Computed values

V8Mo3 in C2/m
functional: GGA-PBEsol
conventional cell volume: 297.9 Å³
number of formula units Z: 2
volume per atom: 13.54 Å³

Ti2Co2Ag in P4/mbm
functional: DFT-LDA
unit cell volume (10 atoms): 130.7 Å³
volume per atom: 13.07 Å³

L12 GaNi3
functional: MACE-MPA-0 (machine-learned potential)
conventional cell volume: 45.91 Å³
number of atoms in the cell: 4

Ca2PdGe in P21/m
functional: r²SCAN
cell volume (Z = 2): 199.4 Å³

GaMnPdBa in R3m
functional: optPBE-vdW
volume of the unit cell (hexagonal axes, 12 atoms): 297.9 Å³
volume per atom: 24.83 Å³

Mo2RuSiN2 in P4mm
functional: GGA-PBEsol
conventional cell volume (Z = 1): 67.20 Å³

Nowotny–Juza lithium zinc phosphide
functional: GGA-PBE
unit cell volume: 190.0 Å³
number of formula units Z: 4
volume per atom: 15.84 Å³

TaZr5Si4 in P4/m
functional: GGA-PBEsol
unit-cell volume (Z = 1): 177.1 Å³
volume per atom: 17.71 Å³

Sn2Au7Rb2Cs2 in R3m
functional: GGA-PBEsol
unit cell volume (hexagonal axes): 1177 Å³
number of formula units Z: 3
volume per atom: 30.18 Å³

Zr3Ag2La2O10 in I4/mmm
functional: DFT-LDA
volume of the conventional unit cell: 464.8 Å³
number of formula units Z: 2
volume per atom: 13.67 Å³

RbPbI3 in Pnma
functional: PET-OMat-S (machine-learned potential)
volume of the conventional unit cell: 923.0 Å³
number of atoms in the cell: 20

Ta6AgAu in P4/mmm
functional: EAM (force field)
unit cell volume (Z = 2): 293.2 Å³
volume per atom: 18.32 Å³

Mg8Ag in I4/mmm
functional: r²SCAN
unit cell volume: 384.5 Å³
number of atoms in the cell: 18
volume per atom: 21.36 Å³

Bi2Ni2Pd2Zr3Sb2 in Pm
functional: GGA-PBEsol
unit cell volume (Z = 1): 223.0 Å³
volume per atom: 20.27 Å³

Ga2NiFe5 in I4/mmm
functional: GGA-PBEsol
unit-cell volume (16 atoms): 184.8 Å³
volume per atom: 11.55 Å³

Sn2ZnAgTa2TiGe in P4
functional: r²SCAN
unit cell volume: 1491 Å³
number of atoms in the cell: 80